CaCl6CoNa2 [R3] by r²SCAN+U => energy above hull 34 meV/atom, density 2.49 g/cm³
CH/TiNBr vdW heterojunction by r²SCAN+rVV10 with HSE06 band edges (remark: unreliable, as it has next to no gap) => electron barrier from the lower sheet into the upper 3.69 eV
O3SrZr [P4mm] by hybrid DFT (HSE06) => calculated band gap 4.90 eV
CaMgSn5 [Cmmm] by DFT (r2SCAN) => states at Fermi level with spin-orbit coupling 0.45 per eV per atom
CrLaSb3 [Pbcm] by r²SCAN+rVV10 (remark: metallic, and in good metals electrons carry most of the heat) => bulk over shear modulus 1.88, longitudinal sound speed 4.00 km/s, transverse sound speed 2.23 km/s, mean sound speed 2.48 km/s, Debye temperature 250 K, minimum lattice thermal conductivity 0.54 W/(m K)
Ba2FLa3O12Si3 [P63/m], 600 K by DFT (r2SCAN) => cubic forces at classical thermal displacements percent of harmonic 20, four phonon percent of heat carrying phonons scattering 13, tunnelling percent of conductivity 35
Rb2NaAgF6 [Fm-3m] by DFT (r2SCAN) => mean electron effective mass 3.30 electron masses
In2Pd2RhSnY3 [Amm2], tin-119 Mössbauer spectra by DFT (r2SCAN) => isomer shift against CaSnO3 or SnO2 (Sn) 1.69 mm/s, quadrupole splitting (Sn) 0.43 mm/s, field gradient Vzz (Sn) -5.05 ×10²¹ V/m², field gradient's asymmetry (Sn) 0.37
B6CdHfO18Sr6 [R-3] by r²SCAN shifted to the HSE06 gap => refractive index at 589 nm (across c) 1.75, refractive index at 589 nm (along c) 1.77
(H3O)2ZrF6 [C2/c] by r²SCAN+rVV10 => bulk over shear modulus 1.98, longitudinal sound speed 4.64 km/s, transverse sound speed 2.55 km/s, mean sound speed 2.84 km/s, Debye temperature 407 K, minimum lattice thermal conductivity 1.3 W/(m K)
MnV4S8 [C2/m] by hybrid DFT (HSE06) => calculated least direct gap 1.10 eV
Zr6GaP2 [P-62m], +3% biaxial strain in the (0001) plane by hybrid DFT (HSE06) => density of states within about 0.2 eV of the Fermi level 0.243 states/eV per atom, energy relative to the unstrained cell 27.04 meV/atom, mean in-plane stress, positive in tension 7.263 GPa
TaW8 [I4/mmm] by DFT (r2SCAN) => shear modulus 149 GPa, Young's modulus 384 GPa, Poisson ratio 0.29, density 18.9 g/cm³, hydrostatic bulk modulus 306 GPa, universal anisotropy index 0.04
Ga7La2Pt [P4mm] by DFT (r2SCAN) => states at the Fermi level 0.26 per eV per atom
NiPdW [Cmcm] by DFT (r2SCAN) => states at the Fermi level per eV per atom of its element (W 5d) 0.77, states at the Fermi level per eV per atom of its element (Ni 3d) 0.46, states at the Fermi level per eV per atom of its element (Pd 4d) 0.29
Al6F21NaRb2 [C2], neodymium substitutional on sodium (NdNa), in the growth limit that most favours this defect by r²SCAN with HSE06 band edges (remark: further charges may be stable; By its imaginary polar vibration the perfect crystal would distort at 0 K, and these numbers are for the undistorted form) => formation energy with Fermi level in mid gap -2.60 eV